At the DFT-HSE06 level, orthorhombic MgLi2SiS4 in Pmn2_1, orthorhombic shows a unit cell volume of 322.6 Å³, a number of atoms in the cell of 16 and a volume per atom of 20.16 Å³.

At the PET-OMat-S (machine-learned potential) level, orthorhombic MoCrMg2O8 in Amm2, orthorhombic shows a volume of the unit cell of 316.2 Å³ and a number of formula units Z of 2.